Computed values

At the r2SCAN+rVV10 level, rock-salt RbCl shows a total spin moment per formula unit of 0.00 μB.
At the DFT-PBEsol level, RuKO₃ in P2₁/m, monoclinic (remark: another spin order may be lower) shows a magnetic moment per formula unit of 0.60 μB.
At the DFT-r2SCAN level, Fe₃AsN in I4/mcm, tetragonal shows a magnetic moment of 0.00 μB/formula unit.
According to HSEsol, ScAsO₃ in R3m, rhombohedral has a magnetic moment of 0.00 μB per formula unit.
At the r2SCAN+rVV10 level, PbSnSe3 in Pnma shows a net magnetic moment of 0.00 μB/formula unit.
At the rev-vdW-DF2 level, MoMnAs₂Cl₂ in Cm, monoclinic (remark: another spin order may be lower) shows a total spin moment per formula unit of 2.52 μB.
According to DFT-HSE06, IrRhTeO₆ in P4₂nm, tetragonal has a magnetic moment per formula unit of 0.00 μB.
According to PBE+rVV10L, V₂TiHfO₈ in Cm, monoclinic (remark: another spin order may be lower) has a magnetic moment of 2.00 μB/formula unit.
According to DFT-PBEsol, Au₅Mo in Cmmm, orthorhombic (remark: not the ground state) has a total spin moment of 1.78 μB per formula unit.
At the DFT-r2SCAN level, Mo₁₀Tl₃O₃₀ in C2/m, monoclinic shows a total spin moment per formula unit of 0.00 μB.
At the r2SCAN+rVV10 level, Pb₂Sr₅S₂I₁₀ in P3m1, trigonal shows a net moment of 0.00 μB/formula unit.
According to DFT-r2SCAN, SnCoO₃ in R3̄, rhombohedral has a total magnetic moment of 0.00 μB/formula unit.
At the DFT-r2SCAN level, Ir₆CrV in P4/mmm, tetragonal (remark: another spin order may be lower) shows a total magnetic moment per formula unit of 1.70 μ_B.
At the DFT-r2SCAN level, Co₂Mn₂Th₃Si₄ in Immm, orthorhombic shows a magnetic moment of 0.00 μB/formula unit.
At the EV93 level, ZnCo₄ in I4/m, tetragonal shows a total spin moment per formula unit of 6.36 μB.
At the DFT-r2SCAN level, BaC2 in R-3m shows a total spin moment per formula unit of 0.00 μB.
According to DFT-r2SCAN, RhSr₂Se₃F in Pnma, orthorhombic has a total spin moment of 0.00 μB/formula unit.
According to r2SCAN+rVV10, Ba2V3O9 in P21 (remark: other calculations of this phase find no net moment) has a magnetic moment of 1.00 μB per formula unit.
At the DFT-r2SCAN level, HfSr₂Li₂Se₅ in C2/m, monoclinic shows a magnetic moment per formula unit of 0.00 μB.
At the DFT-PBEsol level, L12 FeNi₃ shows a net magnetic moment of 4.77 μB per formula unit.
According to DFT-r2SCAN, FeTe in I-4m2 (remark: the magnetic order is undecided) has a magnetic moment of 0.00 μB per formula unit.
At the r2SCAN+U level, TiFeLu₂O₆ in P1̄, triclinic shows a net magnetic moment of 0.00 μB/formula unit.
At the r2SCAN+rVV10 level, In₃ScTl₄Se₈ in R3̄m, rhombohedral shows a net moment per formula unit of 0.00 μB.
According to r2SCAN+rVV10, NaBC in P6₃/mmc, hexagonal has a total spin moment of 0.00 μB per formula unit.